First-principles data

## Sr4Ca3Rh2 in C2/m
r2SCAN results
mean Bader basin volume (Sr): 34.0 Å³
mean Bader basin volume (Ca): 28.7 Å³
mean Bader basin volume (Rh): 53.3 Å³

## Y5Sn3 in I4/mcm
r2SCAN results
mean Bader basin volume (Y): 20.0 Å³
mean Bader basin volume (Sn): 42.1 Å³